Formula, Symmetry, Functional, Result
monoclinic FeGaCl₅, "C2/c, #15", r2SCAN+U+rVV10 shifted to the HSE06 gap, "refractive index (589 nm, nearly ⊥ bc plane) 1.81; refractive index n_b at 589 nm 1.83; principal refractive index at 589 nm (axis inclined 9° to c) 1.87"
monoclinic Tl₂HgBr₈, "C2/m, #12", r2SCAN+rVV10 shifted to the HSE06 gap, refractive index n_b at 589 nm 2.25; refractive index approximately perpendicular to (001) at a wavelength of 589 nm 2.33; 589 nm refractive index along an indicatrix axis inclined at 6° to a 2.41
tetragonal Li₂TlI₂Br, "P-4m2, #115", r2SCAN shifted to the HSE06 gap with spin–orbit coupling, ordinary refractive index at 589 nm 2.18; n_c(589 nm) 2.15
monoclinic TlCuAsO₄, "C2/c, #15", r2SCAN shifted to the HSE06 gap, 589 nm refractive index along an indicatrix axis inclined at 29° to a 1.87; principal refractive index at 589 nm (axis inclined 32° to c) 2.02; refractive index n_b at 589 nm 2.04
triclinic Mg₂As₂O₅, "P-1, #2", r2SCAN shifted to the HSE06 gap, principal refractive index at 589 nm (axis inclined 26° to c) 1.87; index of refraction at 44° to the b-axis for a wavelength of 589 nm 1.91; 589 nm refractive index along an indicatrix axis inclined at 49° to a 1.92
rhombohedral Na₂LiNpBr₆, "R3, #146", r2SCAN+rVV10 shifted to the HSE06 gap, ordinary refractive index at 589 nm 1.76; n_c(589 nm) 1.79
monoclinic BiGa₂Al(BO₃)₄, "C2, #5", r2SCAN shifted to the HSE06 gap with spin–orbit coupling, 589 nm refractive index along an indicatrix axis inclined at 49° to a 1.88; refractive index n_b at 589 nm 1.96; principal refractive index at 589 nm (axis inclined 26° to c) 1.97
trigonal LiCaBiCl₆, "P-31c, #163", r2SCAN+rVV10 shifted to the HSE06 gap, ordinary refractive index at 589 nm 1.98; n_c(589 nm) 1.94